ytterbium digermanide (P6/mmm) by r2SCAN meta-GGA -> magnetic moment 0.00 μB per formula unit
chromium diselenide (P6_3/mmc) by r2SCAN+rVV10 -> magnetic moment 0.00 μB per formula unit